r2SCAN with HSE06 band edges predicts that Si-site B in spurrite Ca5Si2O11C (crystallographic site 4e, x/a = 0.44, y/b = 0.22, z/c = 0.37) has a zero-phonon transition energy for electron capture by the q = 0 defect of 4.98 eV, a Franck–Condon shift for electron capture at charge 0 of 1.36 eV, a mean phonon energy of the q → q − 1 electron-capture transition with q = 0 of 71 meV, a lower limit on the Huang–Rhys factor for electron capture by a center of charge 0 of 19.3, a classical electron capture barrier for charge state 0 of 2.40 eV and a vertical emission energy for radiative electron capture by the 0 state of 3.62 eV.
r2SCAN+rVV10 with HSE06 band edges predicts that Ba-site Eu in BaB2Se4 [Cccm] has a zero-phonon transition energy for electron capture by the q = +1 defect of 2.12 eV, a Franck–Condon shift for electron capture at charge +1 of 0.15 eV, a vertical emission energy for radiative electron capture by the +1 state of 1.97 eV and an emission bandwidth at 300 K for electron capture by a center of charge +1 of 0.21 eV.
r2SCAN with HSE06 band edges predicts that P-site Si in black zinc diphosphide (crystallographic site 4e, x/a = 0.08, y/b = 0.74, z/c = 0.89) has a 0–0 transition energy for hole capture starting from charge state -1 of 0.93 eV, a relaxation energy E_rel (hole capture, initial charge -1) of 0.13 eV, a mean phonon energy Eph for capture of a hole by the -1 charge state of 33 meV and an emission peak energy for radiative hole capture in charge state -1 of 0.79 eV.
r2SCAN with HSE06 band edges predicts that N-site P in o-trizirconium tetranitride (4c site (0.36, 0.25, 0.48)) has a zero-phonon transition energy for electron capture by the q = +2 defect of 1.09 eV.
r2SCAN+rVV10 with HSE06 band edges predicts that the Au self-interstitial in Au2O7Se2 [Pba2] has a 0–0 transition energy for hole capture starting from charge state 0 of 2.26 eV, a relaxation energy E_rel (hole capture, initial charge 0) of 0.91 eV, a mean phonon energy Eph for capture of a hole by the 0 charge state of 33 meV, a classical barrier for nonradiative hole capture in charge state 0 of 0.50 eV, an emission peak energy for radiative hole capture in charge state 0 of 1.35 eV and an emission linewidth at 300 K for hole capture by the 0 charge state of 0.54 eV.
r2SCAN with HSE06 band edges predicts that the Ti self-interstitial in tetragonal barium metatitanate [P4mm] (remark: further charges may be stable; By its imaginary polar vibration the perfect crystal would distort at 0 K, and these numbers are for the undistorted form) has a 0–0 transition energy for hole capture starting from charge state +3 of 2.33 eV, a relaxation energy E_rel (hole capture, initial charge +3) of 0.87 eV, a mean phonon energy Eph for capture of a hole by the +3 charge state of 57 meV, an emission peak energy for radiative hole capture in charge state +3 of 1.47 eV and an emission linewidth at 300 K for hole capture by the +3 charge state of 0.59 eV.
r2SCAN with HSE06 band edges gives Nb-site Ti in trigonal lithium metaniobate (remark: further charges may be stable) a zero-phonon transition energy for electron capture by the q = 0 defect of 3.93 eV, a Franck–Condon shift for electron capture at charge 0 of 1.29 eV, a mean phonon energy of the q → q − 1 electron-capture transition with q = 0 of 57 meV, a lower limit on the Huang–Rhys factor for electron capture by a center of charge 0 of 22.7, a classical electron capture barrier for charge state 0 of 1.36 eV and a vertical emission energy for radiative electron capture by the 0 state of 2.65 eV.
r2SCAN with HSE06 band edges predicts that O-site N in devitrite (Ca3Na2Si6O16) (2i site at (0.28, 0.02, 0.54)) has a zero-phonon transition energy for electron capture by the q = 0 defect of 3.66 eV, a Franck–Condon shift for electron capture at charge 0 of 1.38 eV, a mean phonon energy of the q → q − 1 electron-capture transition with q = 0 of 93 meV, a lower limit on the Huang–Rhys factor for electron capture by a center of charge 0 of 14.7 and a vertical emission energy for radiative electron capture by the 0 state of 2.28 eV.